Simulation summary

| formula | symmetry | functional | result |
|---|---|---|---|
| Ca₃Pd₄Si₂ | C2/m | r2SCAN meta-GGA | plasma frequency 3.69 eV; rms Fermi velocity 4.93 ×10⁵ m/s; resistivity times mean free path 19.6 ×10⁻¹⁶ Ω m²; lowest plasma frequency 2.03 eV; highest plasma frequency 4.59 eV; resistivity times mean free path along best axis 12.6 ×10⁻¹⁶ Ω m² |
| Ti₄PdBi | C2/m | r2SCAN meta-GGA | plasma frequency 2.81 eV; rms Fermi velocity 2.51 ×10⁵ m/s; resistivity times mean free path 17.0 ×10⁻¹⁶ Ω m²; lowest plasma frequency 2.22 eV; highest plasma frequency 3.38 eV; resistivity times mean free path along best axis 12.0 ×10⁻¹⁶ Ω m² |
| Ti₃In | Pm3̄n | r2SCAN meta-GGA | plasma frequency 1.98 eV; rms Fermi velocity 1.53 ×10⁵ m/s; resistivity times mean free path 21.4 ×10⁻¹⁶ Ω m² |
| Mg₂NiIr | P4/mmm | r2SCAN meta-GGA | plasma frequency 4.96 eV; rms Fermi velocity 6.02 ×10⁵ m/s; resistivity times mean free path 13.0 ×10⁻¹⁶ Ω m²; lowest plasma frequency 4.69 eV; highest plasma frequency 5.10 eV; resistivity times mean free path along best axis 12.9 ×10⁻¹⁶ Ω m² |
| MnAu₂Zn₅ | I4/mmm | r2SCAN meta-GGA | plasma frequency 5.39 eV; rms Fermi velocity 7.69 ×10⁵ m/s; resistivity times mean free path 14.0 ×10⁻¹⁶ Ω m²; lowest plasma frequency 3.40 eV; highest plasma frequency 6.15 eV; resistivity times mean free path along best axis 11.1 ×10⁻¹⁶ Ω m² |
| HfRhPd₂ | P4/mmm | r2SCAN meta-GGA | plasma frequency 4.28 eV; rms Fermi velocity 3.79 ×10⁵ m/s; resistivity times mean free path 11.7 ×10⁻¹⁶ Ω m²; lowest plasma frequency 4.00 eV; highest plasma frequency 4.79 eV; resistivity times mean free path along best axis 8.78 ×10⁻¹⁶ Ω m² |
| SrCa₂PdPt₈ | R3̄m | r2SCAN meta-GGA | plasma frequency 3.41 eV; rms Fermi velocity 3.81 ×10⁵ m/s; resistivity times mean free path 18.4 ×10⁻¹⁶ Ω m²; lowest plasma frequency 2.27 eV; highest plasma frequency 3.85 eV; resistivity times mean free path along best axis 14.9 ×10⁻¹⁶ Ω m² |
| Sc₅Ru₂ | C2/c | r2SCAN meta-GGA | plasma frequency 1.81 eV; rms Fermi velocity 1.76 ×10⁵ m/s; resistivity times mean free path 29.2 ×10⁻¹⁶ Ω m²; lowest plasma frequency 1.46 eV; highest plasma frequency 2.05 eV; resistivity times mean free path along best axis 23.4 ×10⁻¹⁶ Ω m² |